Computed values

Formula; Space group; Theory; Result
CsKNbCl6; P-31c; r2SCAN+rVV10; "hole effective mass mh* in the (001) plane 13 m₀; effective hole mass along the crystallographic c axis 8.4 m₀"
Hf₃ZrPd₂; #99; LAK; DOS near EF (about ±0.4 eV) 0.623 states/eV per atom